We ran hybrid DFT (HSE06) on the (010) surface of SnGeTe2 (space group Cm) (6.4 Å film) (remark: doubtful: it includes the strain energy of another functional's geometry) and found that its surface formation energy is 0.3 J m-2.
We ran DFT (r2SCAN) on the (10$\bar{1}$0) facet of hexagonal Ga$_{2}$O$_{4}$Ra (space group P6$_{3}$) (remark: perhaps lowered by a distortion) and found that its surface formation energy is 1.2 J m-2.
When the (10$\bar{1}$) facet of monoclinic barium diselenide (BaSe$_{2}$) (space group C2/c) (outermost layer Se, subsurface Ba) is calculated with r²SCAN+rVV10, the surface formation energy is 0.3 J m-2.
We ran DFT (r2SCAN) on the (110) facet of tetragonal GeRh$_{5}$V$_{2}$ (space group P4/mmm) and found that its surface formation energy is 2.3 J m-2.
When the (210) facet of tetragonal dimolybdenum trioxide (Mo$_{2}$O$_{3}$) (space group P4/mbm) is calculated with DFT (r2SCAN), the surface formation energy is 0.6 J m-2.
When the (100) facet of tetragonal CaRhSi (space group P4/nmm) (14.3 Å thick) is calculated with DFT-PBEsol, the surface formation energy is 1.3 J m-2.
When the (111) facet of tetragonal HgMg$_{2}$ (space group P4/nmm) is calculated with DFT (r2SCAN), the surface formation energy is 0.6 J m-2.
When the (111) facet of orthorhombic AlCaFO$_{4}$Sr$_{2}$ (space group Fmmm) is calculated with DFT (r2SCAN) (remark: may be polar), the surface formation energy is 1.6 J m-2.
We ran DFT (r2SCAN) on the (20$\bar{1}$) facet of monoclinic STa$_{6}$ (outermost layer 2 Ta, subsurface 2 Ta and Ta) and found that its surface formation energy is 2.5 J m-2.
When the (2$\bar{1}$2) facet of triclinic Fe$_{2}$Ni$_{11}$O$_{14}$ (space group P$\bar{1}$) is calculated with DFT (r2SCAN), the surface formation energy is 1.1 J m-2.
We ran DFT (r2SCAN) on the (210) facet of FeSi-type GaPt (outermost layer GaPt, subsurface GaPt and GaPt) and found that its surface formation energy is 1.3 J m-2.
When the (10-13) surface of NdHf2N3 (space group P-3m1) is calculated with DFT (r2SCAN), the surface formation energy is 1.6 J m-2.